Computed values

cubic TiNbOs2 intermetallic (Fm-3m, no. 225) | DFT-PBE | elastic shear modulus 99.3 GPa | Young's modulus of elasticity 264 GPa
monoclinic Cu(OH)Cl (P2_1, no. 4) | DFT-PBEsol | bandwidth W of the frontier d band 1.40 eV | largest hopping integral in the frontier d bands 0.195 eV | effective lattice dimensionality set by the strong intersite hopping amplitudes 1 | spread in frontier d-orbital energies ε_d 0.56 eV